| Crystal | Space group | Case | Theory | net spin moment [μB/atom] |
|---|---|---|---|---|
| CaGa4O7 | C2/c | - | r²SCAN0 | 0.00 |
| Mn2SnF8 | C2/m | - | r²SCAN+U | 0.00 |
| EuNi2P2 | I4/mmm | - | r²SCAN | 0.00 |
| Gd6Co2Al | Immm | - | r²SCAN | 0.00 |
| Na2Ti15N18 | P-31m | - | r²SCAN | 0.00 |
| Sc2OsAu | Fm-3m | - | r²SCAN | 0.00 |
| UPt2Si2 | C2/m | - | r²SCAN | 0.00 |
| Cu2HgSiS4 | I-42m | - | r²SCAN+rVV10 | 0.00 |
| MnCN2 | P-6m2 | - | PBEsol+SOC | 0.00 |
| LiBa2Sr2CeCd4As7 | R3m | - | r²SCAN | 0.00 |
| TiTa(PO4)3 | R3c | - | r²SCANh | 0.00 |
| Nb4CrN5 (100) surface | I4/m | 10.3-Å-thick slab | GGA-PBEsol | 0.15 |